Ga2AlP3 (space group I-4m2) by GGA-PBEsol => unit-cell volume (Z = 2) 242.8 Å³
Au2CuPbTe4 (space group I-42m) by HSE => unit-cell volume (16 atoms) 496.5 Å³
tetragonal InGeSbO<sub>6</sub> (space group P4<sub>2</sub>nm, #102) by HSE => unit-cell volume (18 atoms) 200.0 Å³
tetragonal MnAu<sub>4</sub>Mg<sub>3</sub> (space group I4/mmm, #139) by r²SCAN => unit-cell volume 274.7 Å³, number of formula units Z 2, volume per atom 17.17 Å³
Na2CdZn3AlGaS8 (space group P1) by MACE-MPA-0 (machine-learned potential) => unit-cell volume 362.8 Å³, number of formula units Z 1
monoclinic ordered Mg<sub>0.4</sub>Hg<sub>0.4</sub>Zn<sub>0.2</sub>S (space group Cm, #8) by GGA-PBEsol => unit-cell volume 456.8 Å³, number of atoms in the cell 20
tetragonal NbIr<sub>2</sub>Pt (space group P4/mmm, #123) by r²SCAN => unit-cell volume (4 atoms) 60.27 Å³
LaInZnSn (space group Pmmm) by r2SCAN+SOC => unit-cell volume (4 atoms) 101.7 Å³, volume per atom 25.43 Å³
K2Ti2O5 (space group C2/m) by SCAN+rVV10 => unit-cell volume 276.6 Å³, number of formula units Z 2
cubic Li<sub>3</sub>HgN (space group Pm-3m, #221) by r²SCAN => unit-cell volume (Z = 1) 66.10 Å³
monoclinic Ba<sub>2</sub>SiTe<sub>4</sub> (space group P2<sub>1</sub>/m, #11) by HSE => unit-cell volume (Z = 2) 532.6 Å³
B2 MgAu (space group Pm-3m) by GGA-PBE => unit-cell volume (Z = 1) 36.13 Å³